First-principles data

We ran HSE06 on Al3PAs2 (P63mc) and found that its calculated band gap is 2.36 eV.